First-principles data

At the r²SCAN level, YScAlN3 in P3m1, No. 156 (uniaxially strained by +1.6% along [1-100]) (remark: without LO-TO splitting) shows an ω_max(Γ) of 677 cm-1. At the r2SCAN+rVV10 level, Li4BeI6 in Cc, No. 9 shows an E_hull of 11 meV per atom, an atomization energy per atom of 2.89 eV atom⁻¹, a mass density of 3.80 g/cm3 and a formation energy with SOC of -1.143 eV atom⁻¹. At the r2SCAN+rVV10 level, the (100) surface of SnTe (tin telluride) in Pnma, No. 62 (Sn-terminated, with Te beneath) shows an outward relaxation of surface Sn atoms relative to the slab center of -0.08 angstrom. At the r2SCAN+rVV10 level, a ThNi2(10-10) (P6/mmm)/NbFeSb(110) (F-43m) junction shows a minimum atom–atom distance between film and substrate of 2.36 angstrom and an interface dipole barrier of 0.73 eV. According to r²SCAN, the Fe3Co2 (110) surface in P4/mmm, No. 123 (7.9 Å thick film) has a computed energy band gap of 0.00 eV. At the the study of a defect (r2SCAN, against HSE06's band edges) level, H_{i} in Ca2Sc2O5 in Pbam, No. 55 shows a defect formation enthalpy at mid-gap EF under the growth conditions most favourable to the defect of 0.72 eV. According to r²SCAN, the Hf3Ge (001) surface in P42/n, No. 86 has an E_surf of 1.97 J/m2. According to r²SCAN, FeCo3Al4 in P4/mmm, No. 123 has a total magnetic moment per atom of 0.00 Bohr magnetons per atom.